Calculated properties

According to r²SCAN, Sr(BF4)(PF6) (P-62m) has a unit cell volume (39 atoms) of 512.5 Å³.
According to rVV10, Ni₄Br₅Cl₃ (No. 1) has a conventional cell volume of 276.1 Å³ and a number of formula units Z of 1.
According to r²SCAN, Ga₂ZnLa₃ (No. 123) has a unit cell volume of 160.6 Å³ and a number of atoms in the cell of 6.
At the GGA-PBEsol level, Al₅Ru₆Si (No. 65) shows a unit cell volume (24 atoms) of 313.0 Å³.
According to r²SCAN, LiNa₃K₂Sb₂ (No. 160) has a volume of the unit cell (hexagonal axes) of 657.8 Å³, a number of formula units Z of 3 and a volume per atom of 27.41 Å³.
At the rigid-ion Morse (force field) level, SnMg₂SiO₆ (No. 146) shows a conventional cell volume (hexagonal axes) of 309.5 Å³ and a number of formula units Z of 3.
According to HSE, AuKCs₃Cl₃ (No. 123) has a cell volume (Z = 1) of 344.2 Å³.
According to r²SCAN, Mg₃CdO₄ (No. 65) has a conventional cell volume of 165.5 Å³, a number of formula units Z of 2 and a volume per atom of 10.34 Å³.